First-principles data

Within PBEsol, CdHgSTe in Pm is found to have a unit cell volume of 235.7 Å³ and a number of formula units Z of 2. CoNi3Si8 in C2/m, No. 12 was studied in GFN1-xTB (tight binding), where its unit cell volume equals 348.9 Å³ and its number of formula units Z equals 2. Within PBEsol, In3Ga in Fmmm, No. 69 is found to have a unit cell volume of 378.6 Å³ and a number of formula units Z of 4. Sr in Fm-3m, No. 225 was studied in PBE, where its unit cell volume equals 196.3 Å³ and its number of atoms in the cell equals 4.